CaCuScTe3 (calcium copper scandium telluride) (space group P21/m, monoclinic) by r2SCAN+rVV10 -> average Bader volume of Ca 14.8 Å³, average Bader volume of Cu 14.9 Å³, average Bader volume of Sc 11.7 Å³, average Bader volume of Te 40.0 Å³
V7O8 (vanadium oxide) (space group I-42m, tetragonal) by DFT-r2SCAN -> D_calc 5.39 g cm⁻³, formation energy with respect to competing phases 36 meV atom⁻¹, cohesive energy (E_coh) 6.07 eV atom⁻¹, N(E_F) 0.49 per eV per atom
TlPb2TaO6 (space group C2/m) by DFT-HSE06 -> calculated E_g 2.6 eV
Mn3Si3O10 (space group C2/c, monoclinic) by r2SCAN+U -> elastic modulus c11 149 GPa, elastic modulus c12 40.2 GPa, elastic modulus c13 62.7 GPa, elastic modulus c22 148 GPa, elastic modulus c23 60.0 GPa, elastic modulus c33 211 GPa
Bi2Mo3O10(TeO3)2 (space group C2/c, monoclinic) by DFT-r2SCAN -> hull distance 0.0 meV atom⁻¹, cohesive energy (E_coh) 4.80 eV atom⁻¹, D_calc 6.31 g cm⁻³, formation energy per atom including spin-orbit coupling -1.646 eV atom⁻¹
zirconium nitride bromide (ZrNBr) (space group R-3m, rhombohedral), C_N center, at the defect's most favorable μ limit by r2SCAN+rVV10 with HSE06 band edges (remark: further charges may be stable) -> defect formation energy ΔH_D,q (q = +3, E_F = E_V) -0.09 eV, defect formation energy ΔH_D,q (q = +2, E_F = E_V) 0.16 eV, defect formation energy ΔH_D,q (q = +1, E_F = E_V) 1.08 eV, defect formation energy ΔH_D,q (q = 0, E_F = E_V) 1.94 eV, defect formation energy ΔH_D,q (q = -1, E_F = E_V) 2.84 eV
PtTe (platinum telluride) (space group P63/mmc, hexagonal), (10-10) face by DFT-r2SCAN -> work function Φ 4.8 eV
YZnP (yttrium zinc phosphide) (space group P-6m2, hexagonal) by RPA@r2SCAN (remark: doubtful: it includes the strain energy of another functional's geometry) -> enthalpy of formation -0.9 eV atom⁻¹
MgCd2STe2 (space group P3m1, trigonal) by DFT-PBEsol (remark: doubtful) -> total (electronic + ionic) dielectric constant 11
ordered Cd0.5Zn0.5Se (space group Cm, monoclinic) by r2SCAN+rVV10 and r2SCAN (remark: signs depend on the cell's orientation) -> piezoelectric modulus e11 0.18 C/m², piezoelectric modulus e12 -0.06 C/m², piezoelectric modulus e13 -0.10 C/m², piezoelectric modulus e15 0.06 C/m², piezoelectric modulus e24 -0.15 C/m², piezoelectric modulus e26 -0.06 C/m²
CaLa2CoO6 (space group P21/c) by r2SCAN+U -> enthalpy of formation -2.9 eV atom⁻¹
R-3 CaSnO3(0001) on P4/nmm LaOF(001), fit 2 by r2SCAN+rVV10 -> W_sep 0.735 J/m^2, shortest nearest-neighbor distance across the interface 2.19 angstrom, dipole potential step across the interface -2.51 eV
Rb5LiO2Se (space group P4/mmm, tetragonal) by r2SCAN+rVV10 -> m_h (∥ ab) 1.9 m₀
Mg2Ga2Se5 (magnesium gallium selenide) (space group P-3m1, trigonal) by r2SCAN with spin–orbit coupling (remark: The undoped crystal's own electrons and holes change the coefficient by 10 μV/K or more up to 10¹⁸ per cm³ at 900 K, and the second set's often at heavier doping and lower temperature too. Those values hang on the gap, and on giving electrons and holes the same relaxation time. r2SCAN usually makes a gap too narrow. HSE06 gives these bands a gap of 1.24 eV) -> ratio of electrical conductivity to relaxation time at 600 K without doping 0.0013 ×10¹⁸ per Ω m s, ratio of electrical conductivity to relaxation time at 900 K without doping 0.034 ×10¹⁸ per Ω m s
Y6SiP2S3 (space group C2/m, monoclinic) by DFT-r2SCAN -> modulus of elasticity in shear 59.8 GPa, tensile modulus 146 GPa, Poisson's ratio σ 0.22, D_calc 4.42 g cm⁻³, inverse volume compressibility 87.2 GPa, universal anisotropy index (5G_V/G_R + K_V/K_R − 6) 0.49
V3S2Se4 (space group P-3m1, trigonal), cell parameters taken from Sn3S2Se4 by DFT-r2SCAN -> magnetic moment per atom 0.4 μ_B/atom
Re(0001)–β-silicon nitride-type Si3N4(10−10) interface by r2SCAN+rVV10 (remark: this method failed its lab check) -> W_sep 2.53 J/m^2, work of adhesion W_ad (at most 2γ_metal) 2.53 J/m^2, equilibrium contact angle 102 °
Ca5La3Se8 (calcium lanthanum selenide) (space group R-3m, rhombohedral) by DFT-r2SCAN -> bulk modulus 59 GPa
Er2H2IBr3 (space group P3m1, trigonal) by r2SCAN+rVV10 (remark: 4f levels left out) -> calculated E_g 3.6 eV
Zr8Al2C3N3 (space group P-3m1, trigonal) by DFT-r2SCAN -> Drude plasma energy ħΩ_p 2.62 eV, root-mean-square Fermi velocity 3.89 ×10⁵ m/s, ρ_0λ product 29.4 ×10⁻¹⁶ Ω m², plasma frequency along the direction where it is lowest 1.90 eV, maximum Drude plasma frequency 2.91 eV, ρλ along the most favorable axis 24.4 ×10⁻¹⁶ Ω m²
LaAu2InO4 (lanthanum gold indium oxide) (space group P-1, triclinic) by DFT-r2SCAN -> formation energy with respect to competing phases 85 meV atom⁻¹, N(E_F) 0.06 per eV per atom
Ba2NiPt3Sb4 (barium nickel platinum antimonide) (space group P-4m2, tetragonal) by DFT-r2SCAN -> Drude plasma energy ħΩ_p 3.89 eV, root-mean-square Fermi velocity 4.92 ×10⁵ m/s, ρ_0λ product 17.4 ×10⁻¹⁶ Ω m², plasma frequency along the direction where it is lowest 2.40 eV, maximum Drude plasma frequency 4.46 eV, ρλ along the most favorable axis 13.2 ×10⁻¹⁶ Ω m²
MgRhIrSn intermetallic (space group F-43m, cubic) by DFT-r2SCAN -> Drude plasma energy ħΩ_p 4.57 eV, root-mean-square Fermi velocity 5.33 ×10⁵ m/s, ρ_0λ product 16.6 ×10⁻¹⁶ Ω m²
SrAl4O7 (space group C2/c), electrons by HSE06 with spin–orbit coupling -> thermopower at 900 K for a doping level of 1e+18 cm⁻³ -529 μV/K, thermopower at 900 K for a doping level of 1e+19 cm⁻³ -332 μV/K, thermopower at 900 K for a doping level of 1e+20 cm⁻³ -151 μV/K